V6FeCo [P4/mmm] by r2SCAN => volume of the conventional unit cell (8 atoms) 99.44 Å³
PbGeO2S2 [Cmmm] by PBE => volume of the conventional unit cell 211.1 Å³, number of atoms in the cell 12, volume per atom 17.59 Å³